DFT results

trigonal C1 F2 La2 in P-3m1, No. 164 by HISS+SOC => unit cell volume 90.47 Å³, number of formula units Z 1